r²SCAN gives the (100) surface of PrGaO3 (Pnma) (ending in 2 O over Pr) a surface energy of 1.43 J/m2.

r²SCAN predicts that the (010) surface of MgNi5 (Cmmm) (10.7 Å film) has a surface energy of 2.54 J/m2.

r²SCAN predicts that a (1 1 0) slab of Rh₃Te₂ (rhodium telluride) (Cmcm) (outermost layer a half layer of Te, subsurface Te) has a surface energy of 0.67 J/m2.

r²SCAN gives a (1 3 1) slab of ScTi₅N₆ (scandium titanium nitride) (C2/m) a surface energy of 1.47 J/m2.

HISS predicts that a (112̄0) slab of CdHg₃S₂Te₂ (R3m) (8.7 Å thin film) (remark: doubtful: it includes the strain energy of another functional's geometry) has a surface energy of 0.12 J/m2.

r²SCAN gives a (1 1 0) slab of Ca₁₇AuMo₅ReO₃₆ (P1) (remark: perhaps lowered by a distortion) a surface energy of 0.89 J/m2.

r²SCAN predicts that the (001) surface of Pb4Sn2TaSbO13 (P21) (remark: perhaps lowered by a distortion) has a surface energy of 1.00 J/m2.

r²SCAN predicts that a (0 1 0) slab of Pb₃SnSe₂Te₂ (Cm) (6.6 Å thin film) has a surface energy of 0.40 J/m2.

r2SCAN+D3(BJ) gives the (100) surface of AgCuIn2Se4 (I-42m) (11.8 Å film) a surface energy of 0.96 J/m2.

r²SCAN predicts that a (0001) slab of CsAsTeO₆ (P312) (remark: may be polar) has a surface energy of 1.08 J/m2.

r2SCAN+rVV10 gives a (1 0 0) slab of thallium monoselenide (TlSe) (Fm3̄m) a surface energy of 0.36 J/m2.

GGA-PBEsol predicts that a (1 0 1̄) slab of GeSiB₅ (C2) has a surface energy of 2.25 J/m2.

r2SCAN+rVV10 gives the (101) surface of RbNaPbO3 (P21/m) a surface energy of 0.53 J/m2.

r²SCAN predicts that a (0001) slab of YAl₂Si₂ (yttrium aluminum silicide) (P3̄m1) has a surface energy of 0.88 J/m2.

r2SCAN+rVV10 predicts that a (1 0 0) slab of LaZnNiGe₂ (lanthanum zinc nickel germanide) (I4̄m2) (4.1 Å thin film) has a surface energy of 1.44 J/m2.

GGA-PBEsol predicts that a (101̄3) slab of Li₂In₃Ge₃ (lithium indium germanide) (P6₃cm) has a surface energy of 0.65 J/m2.

HISS gives a (0 1 0) slab of dilanthanum trisulfide (La₂S₃) (C2/m) (12.6 Å thin film) (remark: doubtful: it includes the strain energy of another functional's geometry) a surface energy of 0.43 J/m2.

HSE gives a (0 1 0) slab of ZrTiPt₂Si₂ (zirconium titanium platinum silicide) (Pmc2₁) (7.4 Å thin film) (remark: doubtful: it includes the strain energy of another functional's geometry) a surface energy of 2.50 J/m2.

r2SCAN+rVV10 gives the (10-14) surface of Sc2CO (R-3m) a surface energy of 1.50 J/m2.

GAM predicts that the (11-20) surface of CoPd3 (R-3m) (4.0 Å film) has a surface energy of 1.44 J/m2.

r²SCAN predicts that a (0 0 1) slab of YAu₃ intermetallic (Cmcm) has a surface energy of 1.11 J/m2.

r²SCAN predicts that the (0001) surface of Ca5P3F (P63/mcm) (ending in half a plane of Ca2F over Ca3P3) has a surface energy of 0.67 J/m2.

r²SCAN predicts that a (1 1 0) slab of ScTiCu₄Al₂ intermetallic (I4₁/amd) (6.4 Å thin film) has a surface energy of 1.78 J/m2.

r²SCAN gives a (1 0 0) slab of La₃BiO₃ (lanthanum bismuth oxide) (C2/m) (outermost layer O, subsurface La₂Bi) a surface energy of 0.61 J/m2.